Simulation summary

- FeRu₄Ir₄ (I4/mmm, #139): r2SCAN meta-GGA principal EFG component V_zz at the Fe site 0.51 ×10²¹ V/m², iron electric field gradient (EFG) asymmetry parameter 0.00, principal EFG component V_zz at the Ru site 2.05 ×10²¹ V/m², Ru quadrupolar coupling constant C_Q (absolute value) 22.8 MHz, position of the highest-frequency peak in the ruthenium NQR spectrum 6.84 MHz
- BaMn₃Ti₁₈O₃₈ (P1̄, #2): r2SCAN+U principal EFG component V_zz at the Ba site -5.12 ×10²¹ V/m², barium electric field gradient (EFG) asymmetry parameter 0.09, Ba quadrupolar coupling constant C_Q (absolute value) 29.2 MHz, position of the highest-frequency peak in the barium NQR spectrum 14.6 MHz
- Rb₂UHfS₆ (R3̄m, #166): r2SCAN+rVV10 principal EFG component V_zz at the Hf site -5.09 ×10²¹ V/m², hafnium electric field gradient (EFG) asymmetry parameter 0.00, Hf quadrupolar coupling constant C_Q (absolute value) 414 MHz, position of the highest-frequency peak in the hafnium NQR spectrum 88.8 MHz
- ScZrAu₂ (Pm, #6): r2SCAN meta-GGA principal EFG component V_zz at the Sc site 0.78 ×10²¹ V/m², scandium electric field gradient (EFG) asymmetry parameter 0.56, Sc quadrupolar coupling constant C_Q (absolute value) 4.15 MHz, position of the highest-frequency peak in the scandium NQR spectrum 0.860 MHz, principal EFG component V_zz at the Zr site 1.29 ×10²¹ V/m², zirconium electric field gradient (EFG) asymmetry parameter 0.76
- FeCo₆Ge (P6̄m2, #187): r2SCAN meta-GGA principal EFG component V_zz at the Fe site 0.51 ×10²¹ V/m², iron electric field gradient (EFG) asymmetry parameter 0.00, principal EFG component V_zz at the Ge site -0.75 ×10²¹ V/m², germanium electric field gradient (EFG) asymmetry parameter 0.00, Ge quadrupolar coupling constant C_Q (absolute value) 3.56 MHz, position of the highest-frequency peak in the germanium NQR spectrum 0.593 MHz
- Ba2CaB18 (P4/mmm): r2SCAN meta-GGA principal EFG component V_zz at the Ba site -0.10 ×10²¹ V/m², barium electric field gradient (EFG) asymmetry parameter 0.00, Ba quadrupolar coupling constant C_Q (absolute value) 0.549 MHz, position of the highest-frequency peak in the barium NQR spectrum 0.274 MHz, principal EFG component V_zz at the Ca site -0.07 ×10²¹ V/m², calcium electric field gradient (EFG) asymmetry parameter 0.00
- Sc2CuGa2 (C2/m): r2SCAN meta-GGA principal EFG component V_zz at the Cu site 3.21 ×10²¹ V/m², copper electric field gradient (EFG) asymmetry parameter 0.09, Cu quadrupolar coupling constant C_Q (absolute value) 17.1 MHz, position of the highest-frequency peak in the copper NQR spectrum 8.55 MHz
- Y2MgInC (P4/mmm): r2SCAN meta-GGA principal EFG component V_zz at the Y site -20.5 ×10²¹ V/m², yttrium electric field gradient (EFG) asymmetry parameter 0.06, principal EFG component V_zz at the Mg site -4.01 ×10²¹ V/m², magnesium electric field gradient (EFG) asymmetry parameter 0.00, Mg quadrupolar coupling constant C_Q (absolute value) 19.3 MHz, position of the highest-frequency peak in the magnesium NQR spectrum 5.79 MHz
- Y₂ZnGa (P4/mmm, #123): r2SCAN meta-GGA principal EFG component V_zz at the Ga site -2.79 ×10²¹ V/m², gallium electric field gradient (EFG) asymmetry parameter 0.00, Ga quadrupolar coupling constant C_Q (absolute value) 11.5 MHz, position of the highest-frequency peak in the gallium NQR spectrum 5.77 MHz
- MnRhSn (P6₃/mmc, #194): r2SCAN meta-GGA principal EFG component V_zz at the Sn site 14.9 ×10²¹ V/m², tin electric field gradient (EFG) asymmetry parameter 0.00
- PaCoGeH (P6̄m2, #187): r2SCAN meta-GGA principal EFG component V_zz at the Co site 7.50 ×10²¹ V/m², cobalt electric field gradient (EFG) asymmetry parameter 0.01, Co quadrupolar coupling constant C_Q (absolute value) 76.2 MHz, position of the highest-frequency peak in the cobalt NQR spectrum 16.3 MHz, principal EFG component V_zz at the Ge site 2.52 ×10²¹ V/m², germanium electric field gradient (EFG) asymmetry parameter 0.03
- Sc₈PdZn₂ (C2/m, #12): r2SCAN meta-GGA principal EFG component V_zz at the Pd site -4.84 ×10²¹ V/m², palladium electric field gradient (EFG) asymmetry parameter 0.55, Pd quadrupolar coupling constant C_Q (absolute value) 77.3 MHz, position of the highest-frequency peak in the palladium NQR spectrum 22.0 MHz, principal EFG component V_zz at the Zn site -4.23 ×10²¹ V/m², zinc electric field gradient (EFG) asymmetry parameter 0.29
- Zr2Ni7 (C2/m): r2SCAN meta-GGA principal EFG component V_zz at the Zr site 4.73 ×10²¹ V/m², zirconium electric field gradient (EFG) asymmetry parameter 0.07, Zr quadrupolar coupling constant C_Q (absolute value) 20.1 MHz, position of the highest-frequency peak in the zirconium NQR spectrum 6.03 MHz
- Ba₂SrPt₇B₂ (R3̄m, #166): r2SCAN meta-GGA principal EFG component V_zz at the Ba site -2.18 ×10²¹ V/m², barium electric field gradient (EFG) asymmetry parameter 0.00, Ba quadrupolar coupling constant C_Q (absolute value) 12.4 MHz, position of the highest-frequency peak in the barium NQR spectrum 6.22 MHz, principal EFG component V_zz at the Sr site 11.3 ×10²¹ V/m², strontium electric field gradient (EFG) asymmetry parameter 0.00
- Ce₄Rh₁₂Si (Im3̄m, #229): r2SCAN meta-GGA principal EFG component V_zz at the Si site 0.00 ×10²¹ V/m²
- Ti₃NbGa (P2₁/m, #11): r2SCAN meta-GGA principal EFG component V_zz at the Nb site -4.49 ×10²¹ V/m², niobium electric field gradient (EFG) asymmetry parameter 0.48, Nb quadrupolar coupling constant C_Q (absolute value) 34.7 MHz, position of the highest-frequency peak in the niobium NQR spectrum 5.68 MHz, principal EFG component V_zz at the Ga site -2.18 ×10²¹ V/m², gallium electric field gradient (EFG) asymmetry parameter 0.74